Calculated properties

BeAlB in F-43m / r2SCAN / bulk elastic modulus: 146 GPa
Pt₅CoP in P4/mmm / r2SCAN / closest Pt–P contact distance: 2.43 angstrom / closest Co–Pt contact distance: 2.74 angstrom
Cd₂OS in Cmc2₁, temperature: 300 K / r2SCAN / single-grain lattice thermal conductivity κ_l (a axis, 100 nm grain): 3.0 W/mK / lattice thermal conductivity along the b axis within a single 100 nm grain: 1.7 W/mK / grain-interior phonon thermal conductivity parallel to c at 100 nm grain size: 2.1 W/mK
WTlRbBr₆ in P-31c / r²SCAN+U+rVV10 / average volume per atom: 37 Å³ per atom
Y6ZnGeN8 in P-42m / r²SCAN+D3(BJ) / hole effective mass (harmonic mean over directions): 1.731 m_e
cesium hydroxide (CsOH) in Cmc2₁ / r²SCAN+D3 / formation energy per atom: -1.5 eV/atom; vs observed: CsOH (Cmcm): formation enthalpy -417 kJ/mol (298 K)
Cs2TlSb in Imm2, (100) surface, 9.2 Å film / PBEsol+D3(BJ) (remark: doubtful: it includes the strain energy of another functional's geometry) / surface energy per unit area: 0.4 J m-2
Sr4Mo3O10 in Immm / r²SCAN+U / electronic DOS at the Fermi energy: 0.12 per eV per atom
FeCo14Ge in P4/mmm / r2SCAN / shear modulus μ: 78 GPa / elastic modulus (E): 206 GPa
Ca2Al2Sn2O9 in Pbcn, Sn on Ca's site, in the growth that favours it most / r²SCAN with HSE06 band edges (remark: further charges may be stable) / formation energy with the Fermi level at midgap: 0.11 eV
MoW₂O₇F₂ in C2 / r²SCAN, from the optical spectrum / Drude plasma frequency: 4.38 eV
amorphous TeO2, Ni on Te's site, mean over sites, Fermi level at the valence band's top, against fcc Ni and trigonal Te / r2SCAN (remark: the same calculation in HSE06 failed its lab check; a learned potential made the glass) / formation energy E^f[X^q] at q = +1: 0.09 eV / formation energy E^f[X^q] at q = 0: 0.80 eV / formation energy E^f[X^q] at q = -1: 2.06 eV / formation energy E^f[X^q] at q = -2: 2.91 eV / formation energy E^f[X^q] at q = -3: 5.41 eV
NbHf₂Te₆ in P-31m / HSE06+D3(BJ) / calculated band gap: 0.0 eV
ZnIrNiFe in I-4m2 / r2SCAN / real part of the dielectric function at 633 nm: 4.4 / Im(ε) at 633 nm: 28
CuHf₄P in P4/mcc, (101) facet, terminated by 2 Hf, with CuP beneath / r2SCAN / surface energy per unit area: 2.0 J m-2
wurtzite gallium nitride, (Be_Ga + F_N) complex / r2SCAN / lowest energy found at a separation of 3.23 Å relative to the nearest-neighbor pair (charge state +1): 0.86 eV / lowest energy found at a separation of 3.73 Å relative to the nearest-neighbor pair (charge state +1): 0.95 eV / lowest energy found at a separation of 3.74 Å relative to the nearest-neighbor pair (charge state +1): 0.94 eV / lowest energy found at a separation of 4.54 Å relative to the nearest-neighbor pair (charge state +1): 0.97 eV
ordered CuAlSe₀.₅S₁.₅ in C2, Cr_Cu / r²SCAN with HSE06 band edges / trap level E_t − E_v (0/+1): 1.08 eV / donor ionization energy (0/+1): 1.77 eV / acceptor ionization energy (-1/0): 2.76 eV / trap depth E_c − E_t (-1/0): 0.09 eV
AgTi(SO4)2 in C2/m / HSE06 / calculated minimum direct band gap: 3.21 eV
Zn₆Sc₂Si₃ in P-62m / r2SCAN / ⟨V_Bader⟩(Sc): 12.4 Å3 / ⟨V_Bader⟩(Zn): 15.0 Å3 / ⟨V_Bader⟩(Si): 21.1 Å3
Sn₄GaSb in P6₃mc, (21-30) facet / r²SCAN+rVV10 / surface energy per unit area: 0.7 J m-2
Au₅AgPd₂ in Pbam / r2SCAN / 4d-projected electron count per Pd site in the occupied bands: 9.5 / barycentre of the filled part of the Pd 4d band referenced to the Fermi energy: -2.00 eV / 4d-projected electron count per Ag site in the occupied bands: 9.9 / barycentre of the filled part of the Ag 4d band referenced to the Fermi energy: -4.33 eV / 5d-projected electron count per Au site in the occupied bands: 9.8 / barycentre of the filled part of the Au 5d band referenced to the Fermi energy: -4.08 eV
LiSmEu2O4 in Pnma / r2SCAN / elastic tensor component C44: 63.8 GPa / elastic tensor component C55: 51.7 GPa / elastic tensor component C66: 59.6 GPa
V4S5Te3 in P3m1 / rVV10 / crystal density: 4.859 g cm⁻³ / mean NN distance: 2.503 angstrom / length of lattice vector a: 3.436 angstrom / unit cell dimension c: 24.97 angstrom / average of the 6 shortest interatomic distances from the V site: 2.521 angstrom
NbSbTe₄ in Cmc2₁ / r²SCAN+rVV10 / DOS at E_F with SOC: 0.23 per eV per atom